Simulation summary

When Al7Zn4Y3 [C2/m] is calculated with r2SCAN, the unscreened intraband plasma energy is 4.17 eV, the minimum unscreened plasma energy over polarizations is 3.42 eV, the first (lowest) plasmon energy is 14.47 eV, the fraction of incident sunlight absorbed by an opaque specimen is 39 %, the visible light transmission (VLT) through a 10 nm film is 16 % and the spectral width of the indefinite-permittivity range is 0.00 eV.
We ran r2SCAN on Pt4BaB [P6/mmm] and found that its unscreened intraband plasma energy is 3.34 eV, its minimum unscreened plasma energy over polarizations is 2.52 eV, its first (lowest) plasmon energy is 23.40 eV, its fraction of incident sunlight absorbed by an opaque specimen is 44 %, its visible light transmission (VLT) through a 10 nm film is 23 % and its spectral width of the indefinite-permittivity range is 0.00 eV.
We ran r2SCAN on HfZr6Zn2 [P-1] and found that its unscreened intraband plasma energy is 2.50 eV, its minimum unscreened plasma energy over polarizations is 2.29 eV, its first (lowest) plasmon energy is 16.20 eV, its −ε_1/ε_2 at 633 nm is 0.26, its fraction of incident sunlight absorbed by an opaque specimen is 36 % and its visible light transmission (VLT) through a 10 nm film is 21 %.
When Ni4Pt4Cu [I4/mmm] is calculated with r2SCAN, the unscreened intraband plasma energy is 5.35 eV, the minimum unscreened plasma energy over polarizations is 5.08 eV, the −ε_1/ε_2 at 633 nm is 0.68, the fraction of incident sunlight absorbed by an opaque specimen is 28 %, the visible light transmission (VLT) through a 10 nm film is 21 % and the spectral width of the indefinite-permittivity range is 0.00 eV.
When Th7Ru3 [P63mc] is calculated with r2SCAN, the unscreened intraband plasma energy is 2.04 eV, the minimum unscreened plasma energy over polarizations is 1.80 eV, the first (lowest) plasmon energy is 12.94 eV, the −ε_1/ε_2 at 633 nm is 0.42, the fraction of incident sunlight absorbed by an opaque specimen is 31 % and the visible light transmission (VLT) through a 10 nm film is 17 %.
When Pt8Y2Sb [Amm2] is calculated with r2SCAN, the unscreened intraband plasma energy is 3.10 eV, the minimum unscreened plasma energy over polarizations is 2.43 eV, the first (lowest) plasmon energy is 11.82 eV, the −ε_1/ε_2 at 633 nm is 0.24, the fraction of incident sunlight absorbed by an opaque specimen is 38 % and the visible light transmission (VLT) through a 10 nm film is 23 %.
We ran r2SCAN+rVV10 on Sr2GaSbAs [P21/m] and found that its unscreened intraband plasma energy is 2.23 eV, its minimum unscreened plasma energy over polarizations is 0.69 eV, its first (lowest) plasmon energy is 12.23 eV, its fraction of incident sunlight absorbed by an opaque specimen is 66 %, its visible light transmission (VLT) through a 10 nm film is 50 % and its spectral width of the indefinite-permittivity range is 0.34 eV.
We ran r2SCAN on Ir4Ru5Nb4 [I4/m] and found that its unscreened intraband plasma energy is 3.38 eV, its minimum unscreened plasma energy over polarizations is 2.96 eV, its −ε_1/ε_2 at 633 nm is 0.00, its fraction of incident sunlight absorbed by an opaque specimen is 34 %, its visible light transmission (VLT) through a 10 nm film is 11 % and its spectral width of the indefinite-permittivity range is 0.00 eV.